DFT results

formula; symmetry; case; functional; remark; HSE06 defect acceptor level above the VBM [eV]; ionisation energy of the defect's deepest level with respect to the nearer band edge (HSE06) [eV]
NdTlS2; R-3m, no. 166; P incorporated on the S sublattice (P_S); the study of a defect in HSE06 (on r²SCAN+rVV10's structures); 4f levels left out; 0.17; 0.17